With DFT-HSE06, we obtain for the Nb-W compound Nb5W in Cmmm a volume of the conventional unit cell (12 atoms) of 208.9 Å³ and a volume per atom of 17.41 Å³. With DFT-r2SCAN, we obtain for CaAlBO4 in Pnma a volume of the conventional unit cell (Z = 4) of 283.9 Å³.